Calculated properties

* La<sub>17</sub>Al<sub>4</sub>Ge<sub>9</sub>N<sub>33</sub> (F-43m): DFT-r2SCAN bulk modulus K 136 GPa
* Hf<sub>4</sub>Zr<sub>3</sub>In (Immm): DFT-r2SCAN bulk modulus K 103 GPa
* FeV<sub>2</sub>O<sub>6</sub> (C2/m): r²SCAN+U bulk modulus K 55 GPa
* Nb<sub>4</sub>RhPt<sub>3</sub> (P4/mmm): DFT-r2SCAN bulk modulus K 246 GPa
* Ta<sub>5</sub>Cr<sub>3</sub> (P4/mmm): PET-OMat-S (machine-learned potential) bulk modulus K 206 GPa
* MnZrO<sub>3</sub> (R3c): r²SCAN+U bulk modulus K 176 GPa
* Au2CuGa (P4/mmm): DFT-HSE06 bulk modulus K 130 GPa
* Ca2ZnGe (Fm-3m): PET-OMat-S (machine-learned potential) bulk modulus K 37 GPa
* Ca7Ge3N2 (Cmmm): DFT-r2SCAN bulk modulus K 53 GPa
* Ni<sub>2</sub>Rh<sub>7</sub>Ir<sub>2</sub> (P-1): DFT-r2SCAN bulk modulus K 276 GPa
* Y<sub>4</sub>RhTe<sub>2</sub>Se (P2/m): r²SCAN+rVV10 bulk modulus K 68 GPa
* Mn (Fm-3m): DFT (LDA) bulk modulus K 334 GPa; vs expt.: Mn (I-43m): bulk modulus = 119 GPa (298 K)
* Ni<sub>6</sub>Au<sub>3</sub>ZnCu<sub>2</sub> (C2/m): DFT-PBEsol bulk modulus K 194 GPa